First-principles data

TiZr2HfSO7 in C2, #5 by WC (remark: doubtful: the cell and its end members may not have kept one structure) → ΔE_mix vs. C222 HfZr2TiO8 and C222 HfZr2TiS8 141.2 meV atom⁻¹